First-principles data

indium manganese vanadium fluoride InMnVF<sub>6</sub> (P312) by DFT (PBEsol) (remark: another spin order may be lower) → total magnetic moment 7.00 μB/formula unit
manganese boride MnB<sub>2</sub> (Pbam) by DFT (r2SCAN) → total magnetic moment 0.00 μB/formula unit
CePO4 (P21/c) by rVV10 → total magnetic moment 1.00 μB/formula unit
hafnium tantalum carbide Hf<sub>5</sub>TaC<sub>6</sub> (C2/m) by DFT (r2SCAN) → total magnetic moment 0.00 μB/formula unit